tetragonal Sr4Tc5O15 (strontium technetium oxide) (P4/m) / r²SCAN / site magnetic moment (max.): 1.28 Bohr magnetons / net magnetization: 0.00 T / Fermi-level spin polarization magnitude: 0.00 % / ferromagnetic stabilization energy relative to the lowest competing magnetic order: -245 meV per magnetic atom